Mg7N3Nb2O6 [P-3m1]
functional: DFT-r2SCAN
unit cell volume: 176.9 Å³
number of atoms in the cell: 18

HfN6Si2Ta2 [R-3m]
functional: DFT-r2SCAN
cell volume (hexagonal axes): 358.4 Å³
number of atoms in the cell: 33
volume per atom: 10.86 Å³

Ba31NO31Tm [C2/m]
functional: r2SCAN0
unit-cell volume: 2665 Å³
number of formula units Z: 2
volume per atom: 20.82 Å³

FeNi2Zn [Pmma]
functional: DFT-r2SCAN
cell volume V: 92.24 Å³
number of formula units Z: 2

C9GeSi8 [P31m]
functional: r2SCAN+rVV10
unit cell volume: 376.9 Å³
number of formula units Z: 2

Al3FeSi2Y3 [P-62m]
functional: DFT-r2SCAN
volume of the unit cell (Z = 1): 172.0 Å³

AlGeKO4 [I-4]
functional: DFT-HSE06
unit cell volume (Z = 2): 227.9 Å³

Cu4Ga3Nb6 [P212121]
functional: DFT-r2SCAN
cell volume V (52 atoms): 780.0 Å³
volume per atom: 15.00 Å³

Al3As4Ga2P [R3m]
functional: PET-MAD-S 1.6 (machine-learned potential)
unit-cell volume (hexagonal axes): 671.0 Å³
number of atoms in the cell: 30

CGa [P63/mmc]
functional: LAK
cell volume V (Z = 2): 51.71 Å³
volume per atom: 12.93 Å³

BiCs2LaTe4 [P2/m]
functional: PBEsol+D3(BJ)
volume of the conventional unit cell: 309.8 Å³
number of formula units Z: 1

CsO6ScSe2 [P63]
functional: r2SCAN+rVV10
unit cell volume: 337.8 Å³
number of formula units Z: 2

CSiSnTa [Pmm2]
functional: DFT-PBE
cell volume V: 68.26 Å³
number of formula units Z: 1

CaZr4Zn5 [P4/mmm]
functional: PET-OMat-S (machine-learned potential)
unit cell volume (Z = 1): 196.4 Å³
volume per atom: 19.64 Å³

AuBr2K3 [Immm]
functional: DFT-PBEsol
unit-cell volume: 426.8 Å³
number of atoms in the cell: 12
volume per atom: 35.57 Å³

MgZnGeSe4 [I-4]
functional: PET-MAD-S 1.6 (machine-learned potential)
unit cell volume (14 atoms): 364.6 Å³

N4Sc3Ta [Cmmm]
functional: OFR2
volume of the unit cell (Z = 2): 175.2 Å³

HfO6Sr2Zr [Pmm2]
functional: optB88-vdW
remark: doubtful
unit-cell volume: 142.9 Å³
number of formula units Z: 1

TaRuNiAl [P4mm]
functional: DFT-PBEsol
conventional cell volume: 55.05 Å³
number of atoms in the cell: 4

Ba4InO8Ta [Cmmm]
functional: DFT-r2SCAN
cell volume: 463.7 Å³
number of formula units Z: 2
volume per atom: 16.56 Å³

orthorhombic Ni3Ta
functional: DFT-r2SCAN
volume of the unit cell (8 atoms): 95.92 Å³

Ag2KPS4 [I-42m]
functional: DFT-PBEsol
cell volume V (Z = 2): 350.2 Å³

As5Mg2Sn2Tl [C2221]
functional: r2SCAN+rVV10
unit cell volume (Z = 4): 1109 Å³

GeLaTa [P4/nmm]
functional: DFT-PBEsol
conventional cell volume: 135.3 Å³
number of atoms in the cell: 6